Calculated properties

formula  symmetry  functional  result
BaPd4P2  Cmmm  r2SCAN  energy above the convex hull 31 meV per atom; cohesive energy of the solid 4.35 eV/atom; density of states at the Fermi level 0.62 per eV per atom; Sommerfeld constant without mass enhancement 10.22 mJ/(mol K²); crystal density 7.72 g cm⁻³
Y4GeSeS2  P2/m  r2SCAN  energy above the convex hull 19 meV per atom; cohesive energy of the solid 5.57 eV/atom; density of states at the Fermi level 0.31 per eV per atom; Sommerfeld constant without mass enhancement 5.92 mJ/(mol K²); crystal density 5.15 g cm⁻³
CaMgRhGe2  I-4m2  r2SCAN  energy above the convex hull 100 meV per atom; cohesive energy of the solid 3.99 eV/atom; density of states at the Fermi level 0.59 per eV per atom; Sommerfeld constant without mass enhancement 6.90 mJ/(mol K²); crystal density 5.46 g cm⁻³
Ag5(SeO4)F2  Amm2  r2SCAN  energy above the convex hull 125 meV per atom; cohesive energy of the solid 3.10 eV/atom; density of states at the Fermi level 0.07 per eV per atom; Sommerfeld constant without mass enhancement 2.2 mJ/(mol K²); crystal density 6.37 g cm⁻³
Ca2IrCu3  R-3m  r2SCAN  energy above the convex hull 0.0 meV per atom; cohesive energy of the solid 4.10 eV/atom; density of states at the Fermi level 0.33 per eV per atom; Sommerfeld constant without mass enhancement 4.68 mJ/(mol K²); crystal density 7.65 g cm⁻³; ΔH_f (incl. SOC) -0.262 eV/atom
SrZn3Sb3  P6_3/m  r2SCAN+rVV10  energy above the convex hull 104 meV per atom; cohesive energy of the solid 2.53 eV/atom; density of states at the Fermi level 0.35 per eV per atom; Sommerfeld constant without mass enhancement 5.81 mJ/(mol K²); crystal density 5.17 g cm⁻³; ΔH_f (incl. SOC) -0.340 eV/atom
RhPtAuIn  F-43m  r2SCAN  energy above the convex hull 74 meV per atom; cohesive energy of the solid 4.49 eV/atom; density of states at the Fermi level 0.19 per eV per atom; Sommerfeld constant without mass enhancement 1.84 mJ/(mol K²); crystal density 15.36 g cm⁻³; ΔH_f (incl. SOC) -0.250 eV/atom
Ba4RhCuZn2  P-6m2  r2SCAN+rVV10  energy above the convex hull 6 meV per atom; cohesive energy of the solid 2.99 eV/atom; density of states at the Fermi level 0.61 per eV per atom; Sommerfeld constant without mass enhancement 11.52 mJ/(mol K²); crystal density 4.82 g cm⁻³
Mg2Ni2H5  P4/mmm  r2SCAN  energy above the convex hull 38 meV per atom; cohesive energy of the solid 2.92 eV/atom; density of states at the Fermi level 0.13 per eV per atom; Sommerfeld constant without mass enhancement 2.70 mJ/(mol K²); crystal density 4.02 g cm⁻³
Al5O8  P6_3mc  r2SCAN  energy above the convex hull 111 meV per atom; cohesive energy of the solid 6.20 eV/atom; density of states at the Fermi level 0.34 per eV per atom; Sommerfeld constant without mass enhancement 10.4 mJ/(mol K²); crystal density 3.67 g cm⁻³
La6PS5  C2/m  r2SCAN+rVV10  energy above the convex hull 0.0 meV per atom; cohesive energy of the solid 6.08 eV/atom; density of states at the Fermi level 0.47 per eV per atom; Sommerfeld constant without mass enhancement 13.3 mJ/(mol K²); crystal density 5.53 g cm⁻³
Mg5Ag4Al  P4/mmm  r2SCAN  energy above the convex hull 33 meV per atom; cohesive energy of the solid 2.52 eV/atom; density of states at the Fermi level 0.32 per eV per atom; Sommerfeld constant without mass enhancement 7.5 mJ/(mol K²); crystal density 5.29 g cm⁻³
V3Te4  P6_3/m  r2SCAN+rVV10  energy above the convex hull 68 meV per atom; cohesive energy of the solid 4.07 eV/atom; density of states at the Fermi level 0.43 per eV per atom; Sommerfeld constant without mass enhancement 7.14 mJ/(mol K²); crystal density 6.05 g cm⁻³; ΔH_f (incl. SOC) -0.522 eV/atom
Sr3Au11  Immm  r2SCAN  energy above the convex hull 12 meV per atom; cohesive energy of the solid 3.63 eV/atom; density of states at the Fermi level 0.24 per eV per atom; Sommerfeld constant without mass enhancement 7.8 mJ/(mol K²); crystal density 12.93 g cm⁻³; ΔH_f (incl. SOC) -0.553 eV/atom
Th5Os2Au2  Cmce  r2SCAN  energy above the convex hull 41 meV per atom; cohesive energy of the solid 6.39 eV/atom; density of states at the Fermi level 0.81 per eV per atom; Sommerfeld constant without mass enhancement 17.19 mJ/(mol K²); crystal density 13.59 g cm⁻³; ΔH_f (incl. SOC) -0.539 eV/atom
Pr3AlN  Pm-3m  r2SCAN+rVV10  energy above the convex hull 0.0 meV per atom; density of states at the Fermi level 0.36 per eV per atom; Sommerfeld constant without mass enhancement 4.20 mJ/(mol K²); crystal density 6.06 g cm⁻³